Q: What does r2SCAN meta-GGA give for GdPtSn (space group P-62m)?
A: The Gd 5d partial density of states at the Fermi level per eV per Gd atom is 0.36, the Gd 4f partial density of states at the Fermi level per eV per Gd atom is 0.020, the Pt 5d partial density of states at the Fermi level per eV per Pt atom is 0.13, the Sn 5s partial density of states at the Fermi level per eV per Sn atom is 0.026 and the Sn 5p partial density of states at the Fermi level per eV per Sn atom is 0.16.

Q: What does r2SCAN meta-GGA give for LaYIn2 (space group P4/mmm)?
A: The La 5d partial density of states at the Fermi level per eV per La atom is 0.71, the La 4f partial density of states at the Fermi level per eV per La atom is 0.072, the Y 4d partial density of states at the Fermi level per eV per Y atom is 0.60, the In 5s partial density of states at the Fermi level per eV per In atom is 0.053 and the In 5p partial density of states at the Fermi level per eV per In atom is 0.23.

Q: What does r2SCAN meta-GGA give for Sc3Ag4Ge2 (space group P-62m)?
A: The Sc 3d partial density of states at the Fermi level per eV per Sc atom is 0.64, the Ag 4d partial density of states at the Fermi level per eV per Ag atom is 0.053, the Ge 4s partial density of states at the Fermi level per eV per Ge atom is 0.018 and the Ge 4p partial density of states at the Fermi level per eV per Ge atom is 0.20.

Q: What does r²SCAN+rVV10 give for Ag2IrF8 (space group C2/m)?
A: The Ag 4d partial density of states at the Fermi level per eV per Ag atom is 0.42, the Ir 5d partial density of states at the Fermi level per eV per Ir atom is 2.32 and the F 2p partial density of states at the Fermi level per eV per F atom is 0.20.

Task: estimate the r2SCAN meta-GGA result for Y2NiRh4B4 (space group Fmmm).
Answer: Y 4d partial density of states at the Fermi level per eV per Y atom 0.69, Ni 3d partial density of states at the Fermi level per eV per Ni atom 0.51, Rh 4d partial density of states at the Fermi level per eV per Rh atom 0.25 and B 2p partial density of states at the Fermi level per eV per B atom 0.17

Q: What does r2SCAN meta-GGA give for CaRhIrSi2 (space group I-4m2)?
A: The Ca 3d partial density of states at the Fermi level per eV per Ca atom is 0.22, the Rh 4d partial density of states at the Fermi level per eV per Rh atom is 0.21, the Ir 5d partial density of states at the Fermi level per eV per Ir atom is 0.23 and the Si 3p partial density of states at the Fermi level per eV per Si atom is 0.19.

Q: What does r2SCAN meta-GGA give for Y2Mn5Co12 (space group R-3m)?
A: The Y 4d partial density of states at the Fermi level per eV per Y atom is 0.27, the Mn 3d partial density of states at the Fermi level per eV per Mn atom is 0.23 and the Co 3d partial density of states at the Fermi level per eV per Co atom is 0.40.

Q: What does r2SCAN meta-GGA give for MgHf6Rh5 (space group Immm)?
A: The Hf 5d partial density of states at the Fermi level per eV per Hf atom is 0.61 and the Rh 4d partial density of states at the Fermi level per eV per Rh atom is 0.40.

Q: What does r2SCAN meta-GGA give for NbSb2 (space group I4/mcm)?
A: The Nb 4d partial density of states at the Fermi level per eV per Nb atom is 1.16, the Sb 5s partial density of states at the Fermi level per eV per Sb atom is 0.049 and the Sb 5p partial density of states at the Fermi level per eV per Sb atom is 0.26.

Q: What does r2SCAN meta-GGA give for Au2In2Bi (space group Cmc21)?
A: The Au 5d partial density of states at the Fermi level per eV per Au atom is 0.071, the In 5s partial density of states at the Fermi level per eV per In atom is 0.13, the In 5p partial density of states at the Fermi level per eV per In atom is 0.28, the Bi 6s partial density of states at the Fermi level per eV per Bi atom is 0.034 and the Bi 6p partial density of states at the Fermi level per eV per Bi atom is 0.47.

Task: estimate the r2SCAN meta-GGA result for Mo2CoPt8 (space group C2/m).
Answer: Mo 4d partial density of states at the Fermi level per eV per Mo atom 1.15, Co 3d partial density of states at the Fermi level per eV per Co atom 0.69 and Pt 5d partial density of states at the Fermi level per eV per Pt atom 0.68

Task: estimate the r2SCAN meta-GGA result for Sc8AsP3Se4 (space group R-3m).
Answer: Sc 3d partial density of states at the Fermi level per eV per Sc atom 0.70, As 4s partial density of states at the Fermi level per eV per As atom 0.003, As 4p partial density of states at the Fermi level per eV per As atom 0.067, P 3p partial density of states at the Fermi level per eV per P atom 0.055 and Se 4p partial density of states at the Fermi level per eV per Se atom 0.073

Task: estimate the r2SCAN meta-GGA result for NbRu2Pt (space group P4/mmm).
Answer: Nb 4d partial density of states at the Fermi level per eV per Nb atom 0.34, Ru 4d partial density of states at the Fermi level per eV per Ru atom 0.91 and Pt 5d partial density of states at the Fermi level per eV per Pt atom 0.26

Task: estimate the r2SCAN meta-GGA result for AgCu2O2(SO4)2 (space group C2/m).
Answer: Ag 4d partial density of states at the Fermi level per eV per Ag atom 0.021, Cu 3d partial density of states at the Fermi level per eV per Cu atom 0.058, S 3p partial density of states at the Fermi level per eV per S atom 0.00 and O 2p partial density of states at the Fermi level per eV per O atom 0.080

Task: estimate the r2SCAN meta-GGA result for AlTi4N2S (space group P-6m2).
Answer: Al 3p partial density of states at the Fermi level per eV per Al atom 0.17, Ti 3d partial density of states at the Fermi level per eV per Ti atom 0.94, N 2p partial density of states at the Fermi level per eV per N atom 0.065 and S 3p partial density of states at the Fermi level per eV per S atom 0.048

Q: What does r2SCAN meta-GGA give for Ni5Zn (space group Pmmn)?
A: The Ni 3d partial density of states at the Fermi level per eV per Ni atom is 1.01 and the Zn 3d partial density of states at the Fermi level per eV per Zn atom is 0.018.